Computed values

MnNp<sub>2</sub>Rb<sub>2</sub>S<sub>6</sub> (No. 12)
functional: r²SCAN+rVV10
hole mass along the b-axis: 19 mₑ
m*<sub>h</sub>,a: 30 mₑ

Bi<sub>5</sub>O<sub>12</sub>Os<sub>2</sub> (No. 12)
functional: r2SCAN
hole effective mass at 18° from the a axis: 0.99 mₑ
m<sub>h</sub>* (18° from c*): 2.0 mₑ
hole mass along the b-axis: 2.5 mₑ

Ba4CrAs4 (P42/nmc)
functional: r²SCAN+rVV10
hole effective mass in the ab plane: 2.3 mₑ
hole effective mass along the c axis: 1.7 mₑ

MnPS<sub>3</sub> (No. 148)
functional: r²SCAN+rVV10
hole effective mass in the ab plane: 3.2 mₑ
hole effective mass along the c axis: 7.1 mₑ

InO<sub>13</sub>Pb<sub>4</sub>Sb<sub>3</sub> (No. 160)
functional: r2SCAN
hole effective mass in the ab plane: 7.3 mₑ
hole effective mass along the c axis: 4.2 mₑ

Cl<sub>2</sub>O<sub>11</sub>Te<sub>4</sub>Zr<sub>2</sub> (No. 2)
functional: r²SCAN+rVV10
effective mass of holes in a direction inclined at 20° to [101]: 0.58 mₑ
effective mass of holes in a direction inclined at 7° to [1−1−1]: 1.3 mₑ
effective mass of holes in a direction inclined at 17° to [110]: 2.0 mₑ

Na5USe5 (C2/m)
functional: r²SCAN+rVV10
m* of holes at 8° from the c-axis: 4.6 mₑ
m<sub>h</sub> at 8° to the (100) plane normal: 12 mₑ
hole mass along the b-axis: 14 mₑ

Cl<sub>5</sub>Cs<sub>3</sub>Cu (No. 72)
functional: r²SCAN+rVV10
hole effective mass along the c axis: 4.3 mₑ
hole mass along the b-axis: 4.5 mₑ
m*<sub>h</sub>,a: 14 mₑ

Gd(OH)2Cl (Pnma)
functional: r²SCAN+rVV10
hole effective mass along the c axis: 0.94 mₑ
hole mass along the b-axis: 3.2 mₑ
m*<sub>h</sub>,a: 4.4 mₑ

F<sub>6</sub>PdSn (No. 163)
functional: r2SCAN
hole effective mass in the ab plane: 20 mₑ
hole effective mass along the c axis: 20 mₑ

IrS<sub>6</sub>Sb<sub>3</sub> (No. 11)
functional: r²SCAN+rVV10
m<sub>h</sub>* (16° from c*): 0.72 mₑ
hole mass along the b-axis: 0.83 mₑ
hole effective mass at 16° from the a axis: 1.9 mₑ

CaCl<sub>8</sub>Cs<sub>6</sub> (No. 148)
functional: r²SCAN+rVV10
hole effective mass in the ab plane: 7.3 mₑ
hole effective mass along the c axis: 23 mₑ

GaInS<sub>2</sub> (No. 140)
functional: r2SCAN
hole effective mass in the ab plane: 0.38 mₑ
hole effective mass along the c axis: 2.2 mₑ

AlB<sub>2</sub>BiO<sub>6</sub> (No. 5)
functional: r2SCAN
m*<sub>h</sub>,a: 1.7 mₑ
hole mass along the b-axis: 2.4 mₑ
hole effective mass perpendicular to the ab plane: 11 mₑ

Hf<sub>2</sub>La<sub>2</sub>O<sub>5</sub>Se<sub>2</sub> (No. 139)
functional: r2SCAN
hole effective mass in the ab plane: 0.47 mₑ

Cr<sub>2</sub>NbO<sub>24</sub>P<sub>6</sub>Ti<sub>3</sub> (No. 1)
functional: r²SCAN+U
effective mass of holes in a direction inclined at 11° to [1−1−1]: 29 mₑ